Formula & Symmetry & Method & Result \\
\hline
monoclinic Cu$_2$Ge$_2$PBi$_3$ & C2, No. 5 & r2SCAN & cell volume V (16 atoms) 417.6 Å³; volume per atom 26.10 Å³ \\
L21 Fe$_2$TaAl & - & r2SCAN & cell volume V (16 atoms) 201.8 Å³ \\
cubic LiTaOsSn & F$\bar{4}$3m, No. 216 & r2SCAN+rVV10 & cell volume V (Z = 4) 250.2 Å³ \\
rhombohedral BaSrF$_2$ & R$\bar{3}$m, No. 166 & MS-B86bl & cell volume V (hexagonal axes) 357.1 Å³; number of atoms in the cell 12 \\
tetragonal MgB$_2$Se$_4$ & I4/m, No. 87 & LDA & cell volume V 267.3 Å³; number of atoms in the cell 14; volume per atom 19.09 Å³ \\
TaVCo6 & Pmm2 & PBEsol & cell volume V (8 atoms) 89.10 Å³; volume per atom 11.14 Å³ \\
face-centered cubic strontium & - & r2SCAN & cell volume V (4 atoms) 228.8 Å³ \\
monoclinic MgHgZnTe$_3$ & P2, No. 3 & AM05 & cell volume V 171.9 Å³; number of formula units Z 1 \\
cubic TiRuRhMg & F$\bar{4}$3m, No. 216 & PET-MAD-S 1.6 (machine-learned potential) & cell volume V 231.9 Å³; number of atoms in the cell 16 \\
monoclinic BaCaN$_{12}$ & Pm, No. 6 & optB88-vdW & cell volume V (14 atoms) 206.3 Å³ \\
monoclinic SrAg$_2$Se$_2$ & C2/c, No. 15 & PBEsol & cell volume V (Z = 4) 481.8 Å³; volume per atom 24.09 Å³ \\
tetragonal Cd$_4$SnS$_5$ & I4/mmm, No. 139 & HSE06 & cell volume V (20 atoms) 422.1 Å³ \\
tetragonal yttrium oxytelluride & I4/mmm, No. 139 & vdW-DF-cx & cell volume V (Z = 2) 187.0 Å³ \\
monoclinic Pd$_8$Ga$_2$As & C2/m, No. 12 & r2SCAN & cell volume V 334.6 Å³; number of formula units Z 2 \\
MnFePd6 & P4/mmm & PBE & cell volume V 118.9 Å³; number of atoms in the cell 8; volume per atom 14.86 Å³ \\
trigonal In$_6$PAs$_4$Sb & P3m1, No. 156 & PET-OMat-S (machine-learned potential) & cell volume V 362.5 Å³; number of atoms in the cell 12; volume per atom 30.21 Å³ \\